Janus SnSSe, 2D form, 4 ML
functional: HSE06
remark: doubtful: the run may have ended in a false, metastable or unconverged electronic or spin state
calculated lowest direct bandgap: 1.642 eV